{"formula": "tetragonal Fe3Mg2N8Si3", "sg": "P-4", "case": "double counting: fixed, bands: r2scan, kelvin: 600", "xc": "r2SCAN+DMFT at 600 K with a fixed double counting, paramagnetic, with an assumed rate for phonons", "remark": "sensitive to the assumed scattering", "thermopower S (DMFT, PM phase, 600 K) [uV/K]": 32}
{"formula": "Ta4NiP", "sg": "P4/mcc", "case": "(101) surface, ending in 2 Ta over NiP", "xc": "DFT-r2SCAN", "out-of-plane displacement of outer tantalum atoms (positive away from the slab centre) [Å]": -0.20}